Computed values

Al2CuNi2 (P3m1); HSE06 hybrid DFT; unit-cell volume (5 atoms): 65.77 Å³
Co2LaGe2 (I4/mmm); r2SCAN meta-GGA; unit cell volume (10 atoms): 170.0 Å³
TaTlK2Se4 (I-42m); r2SCAN+D3(BJ)+SOC; cell volume: 495.1 Å³; number of formula units Z: 2
BAl4PSb2As2 (Pm); DFT (PBEsol); cell volume (20 atoms): 455.9 Å³
PtRh2 (Immm); r2SCAN meta-GGA; unit cell volume (Z = 2): 85.42 Å³
ZnSrAsH (P3m1); LDA+U; conventional cell volume (4 atoms): 68.02 Å³
Ti (Im-3m); DFT (PBEsol); cell volume: 32.95 Å³; number of atoms in the cell: 2; volume per atom: 16.47 Å³
PtCdF6 (R-3); r2SCAN+rVV10; unit cell volume (hexagonal axes): 318.7 Å³; number of formula units Z: 3
TiPt3In2 (P4/mmm); MACE-MPA-0 (machine-learned potential) (remark: doubtful: it relaxed to a cell whose proportions differ from the given one's by over 8%); unit cell volume (6 atoms): 104.2 Å³; volume per atom: 17.36 Å³
NiIn5 (P4/mmm); MACE-MPA-0 (machine-learned potential); cell volume: 140.4 Å³; number of formula units Z: 1; volume per atom: 23.40 Å³
WSn3Pb3O12 (R3); DFT (PBEsol); unit-cell volume (hexagonal axes, 57 atoms): 795.5 Å³; volume per atom: 13.96 Å³
In4HgTe3 (I-42m); r2SCAN+rVV10; volume of the unit cell (16 atoms): 597.0 Å³; volume per atom: 37.31 Å³
iron orthotantalate (Cmcm); DFT (PBE); volume of the conventional unit cell (Z = 4): 325.7 Å³
Mg3Ta6O11 (P-3m1); r2SCAN meta-GGA; unit-cell volume (Z = 1): 235.8 Å³; volume per atom: 11.79 Å³
ScB3N4 (Cm); r2SCAN meta-GGA; volume of the conventional unit cell: 275.3 Å³; number of atoms in the cell: 32; volume per atom: 8.602 Å³
pyrite-type osmium ditelluride; r2SCANh; cell volume (12 atoms): 264.4 Å³; volume per atom: 22.03 Å³
Cu2BiSbSe2S2 (Pmn21); r2SCAN+D4; unit cell volume (Z = 2): 362.1 Å³; volume per atom: 22.63 Å³
InGaSe2 (R3m); rev-vdW-DF2; volume of the unit cell (hexagonal axes): 326.7 Å³; number of formula units Z: 3
diantimony tritelluride (C2/m); MACE-MPA-0+D3(BJ) (machine-learned potential); volume of the conventional unit cell: 322.5 Å³; number of atoms in the cell: 10
CoZnO2 (Cm); DFT (PBEsol); unit-cell volume: 91.76 Å³; number of atoms in the cell: 8; volume per atom: 11.47 Å³
CsCuBr3 (P63/mmc); DFT (PBEsol); volume of the conventional unit cell (10 atoms): 287.4 Å³
orthorhombic NiGe (Pnma); DFT (PBEsol); cell volume V: 104.9 Å³; number of formula units Z: 4
CdAu2SiSeS3 (Cm); HSE06 hybrid DFT; conventional cell volume (16 atoms): 374.4 Å³
Bi3AsS3 (P21/m); HSE06 hybrid DFT; cell volume (Z = 2): 396.0 Å³